First-principles data

[r2SCAN+rVV10] K3NdAs2S8 (space group C2/c): root-mean-square displacement of K along one axis at 0 K = 0.076 Å, root-mean-square displacement of Nd along one axis at 0 K = 0.039 Å, root-mean-square displacement of As along one axis at 0 K = 0.045 Å, root-mean-square displacement of S along one axis at 0 K = 0.061 Å
[r2SCAN+rVV10] Pnma GdAlO3(100) on Pm-3m BaSnO3(110): ideal work of separation = 2.02 J/m², shortest film–substrate distance = 1.84 Å, interface dipole potential step ΔV = 0.58 eV
[r2SCAN+rVV10] MgInGaTe4 (space group I-4): m_h (∥ ab) = 0.68 m₀, c-axis hole effective mass = 0.73 m₀
[r2SCAN + spin-orbit coupling] Cs3TlCu2Br8 (space group P-3m1): r2SCAN gap with SOC = 0.09 eV
[r2SCAN+rVV10] SnO (stannous oxide) (space group Pbcm): mean Sn Bader volume = 22.6 Å³, mean O Bader volume = 12.9 Å³
[r2SCAN meta-GGA] ZrPdAgZn (space group F-43m): color coordinate L* = 72, a* coordinate in CIELAB color space = -4, b* = 6, C*_ab = 7
[r2SCAN meta-GGA] Rb2SnO2 (space group P2_12_12_1): largest linear electro-optic coefficient = 0.64 pm/V, largest product of the cubed refractive index and the Pockels coefficient = 4.31 pm/V, maximum electro-optic figure of merit n³r/ε (ε along the field) = 0.63 pm/V
[r2SCAN meta-GGA] Pt8Sn (space group I4/mmm): unscreened free-electron (Drude) plasma energy = 5.91 eV, lowest principal unscreened plasma frequency = 5.71 eV, −ε′/ε″ (633 nm) = 0.52, α_s (opaque sample) = 29 %, visible light transmittance of a 10 nm film = 21 %, hyperbolic bandwidth = 0.00 eV